Calculated properties

Task: estimate the r2SCAN+rVV10 result for scandium indium tin iodide (ScInSnI₆) [#149].
Answer: field gradient Vzz (Sc) -0.21 ×10²¹ V/m², field gradient's asymmetry (Sc) 0.00, quadrupole coupling size (Sc) 1.10 MHz, highest NQR line (Sc) 0.235 MHz, field gradient Vzz (In) -0.093 ×10²¹ V/m² and field gradient's asymmetry (In) 0.00

Q: What does r²SCAN give for clinopyroxene ZnSiO₃ (600 K)?
A: The median speed (heat carriers along the best direction) is 2.6 km/s and the median lifetime (heat carriers along the best direction) is 0.60 ps.

Task: estimate the r²SCAN result for Y2CoIr3 [R-3m].
Answer: plasma frequency 2.43 eV, rms Fermi velocity 2.71 ×10⁵ m/s, resistivity times mean free path 24.5 ×10⁻¹⁶ Ω m², lowest plasma frequency 2.41 eV, highest plasma frequency 2.47 eV and resistivity times mean free path along best axis 24.5 ×10⁻¹⁶ Ω m²

Task: estimate the r2SCAN+rVV10 result for GdFe(CN)₆·4H₂O [#63].
Answer: electrons per atom (filled shells, C 2p) 2.5, band centre from the valence band top (filled shells, C 2p) -3.47 eV, electrons per atom (filled shells, O 2p) 5.0, band centre from the valence band top (filled shells, O 2p) -4.36 eV, electrons per atom (filled shells, N 2p) 3.6 and band centre from the valence band top (filled shells, N 2p) -3.06 eV

Task: estimate the r²SCAN result for calcium copper oxide (CaCuO₂) [#62].
Answer: mean spins with what they induce (Cu) 0.72 μB

Task: estimate the PET-OMAD-S (machine-learned potential) result for TiVCSi [#164].
Answer: formation energy -0.77 eV/atom

Q: What does r²SCAN give for lanthanum rhodium oxide (LaRh₂O₅) [#62]?
A: The plasma frequency is 0.87 eV, the rms Fermi velocity is 1.24 ×10⁵ m/s, the resistivity times mean free path is 86.1 ×10⁻¹⁶ Ω m², the lowest plasma frequency is 0.59 eV, the highest plasma frequency is 1.06 eV and the resistivity times mean free path along best axis is 62.5 ×10⁻¹⁶ Ω m².

Q: What does HSE give for rubidium copper fluoride (RbCuF₃) [#127]?
A: The sizes of the largest moments within atomic spheres (Cu) is 0.81 μB.

Q: What does r²SCAN give for LuY15O24 [C2] (at 600 K)?
A: The lattice thermal conductivity within one 100 nm grain (a) is 3.4 W/(m K), the lattice thermal conductivity within one 100 nm grain (b) is 3.6 W/(m K) and the lattice thermal conductivity within one 100 nm grain (c) is 3.6 W/(m K).

Task: estimate the r²SCAN result for TaCuSe2 [P63mc].
Answer: formation energy -0.60 eV/atom

Task: estimate the r²SCAN result for Dy2Al [Pnma].
Answer: states at the Fermi level per eV per atom of its element (Dy 5d) 0.85 and states at the Fermi level per eV per atom of its element (Al 3p) 0.34

Task: estimate the PET-OMat-S (machine-learned potential) result for TaV₂Mo₅ intermetallic [#139].
Answer: lowest optical phonon at the zone centre (negative if imaginary) 149.5 cm⁻¹

Q: What does r²SCAN give for strontium calcium zinc arsenide (SrCaZnAs₂) [#36]?
A: The mean static permittivity is 16.1, the mean polar phonon is 26 meV and the mean phonon is 18 meV.

Task: estimate the PBEsol+SOC result for BaMg2Au2 [I4/mmm].
Answer: resistivity at 300 K (a) 17 μΩ cm and resistivity at 300 K (c) 21 μΩ cm

Task: estimate the MACE-MPA-0 (machine-learned potential) result for ScTiPd₆ intermetallic [#123].
Answer: volume 15.7 Å³/atom

Q: What does a dielectric-dependent hybrid+SOC give for the junction between β-AlₓIn₁₋ₓGaO₃ (x = 0.75) and β-Ga₂O₃, coherently strained to (010)-oriented β-Ga₂O₃?
A: The electron barrier from the first layer into the second is -0.518 eV, the calculated first layer's gap is 5.541 eV and the calculated second layer's gap is 5.041 eV.